Crystal	Symmetry	Case	Method	Remark	Result
Zn2MnTa2O8	C2/c, No. 15	interstitial zinc (Zn_i) diffusion, ion charge: 2, path: the easiest	HSE06 on a learned potential's paths	-	diffusion energy barrier 0.87 eV
rutile tin(IV) oxide	-	interstitial chlorine (Cl_i) diffusion, -1 charge state	RPA+ on HSE06's orbitals	this method missed its lab check	Em along [0 0 1] 0.17 eV
zircon-type hafnium(IV) silicate	I41/amd, No. 141	interstitial magnesium (Mg_i) diffusion, +2 charge state	HSE06	-	Em along [0 0 1] 0.33 eV
α-quartz silicon(IV) oxide	P3221, No. 154	interstitial vanadium diffusion, +2 charge state, unpaired electrons: 3	r²SCAN	-	Em along [0 0 1] 0.46 eV; upper bound for the barrier height of long-range 3-D migration 1.52 eV
rock-salt NaCl	-	chlorine vacancy hopping, +1 charge state	RPA+ on r²SCAN's orbitals	-	migration barrier for the shortest hop (3.97 Å) 0.81 eV
monoclinic zirconium(IV) oxide	P21/c, No. 14	interstitial hydrogen (H_i) diffusion, +1 charge state	r²SCAN	-	migration barrier within the (1 0 0) plane 0.48 eV; upper bound for the barrier height of long-range 3-D migration 1.42 eV
β-gallium sesquioxide	-	vacancy-mediated germanium diffusion on the gallium sublattice, -2 charge state	HSE06	this method missed its lab check	Em along [0 1 0] 3.01 eV
long-period superstructure ε-Cu3Sn	-	copper vacancy hopping, path: the easiest	r²SCAN on a learned potential's paths	-	diffusion energy barrier 0.48 eV
TlHg5Cl11	C2/m, No. 12	interstitial thallium (Tl_i) diffusion, ion charge: 1, path: the easiest	HSE06 on a learned potential's paths	-	diffusion energy barrier 0.75 eV
benitoite-type BaSnSi3O9	-	barium vacancy hopping, ion charge: 2, path: the easiest	r²SCAN on a learned potential's paths	-	diffusion energy barrier 1.66 eV
zinc-blende gallium monophosphide	-	interstitial indium (In_i) diffusion, +1 charge state	RPA+ on r²SCAN's orbitals	-	migration energy Em for 3D transport 1.08 eV
HfZrS6	Pm	S migration by the interstitial mechanism, path: the easiest	r²SCAN+rVV10 on a learned potential's paths	-	diffusion energy barrier 0.63 eV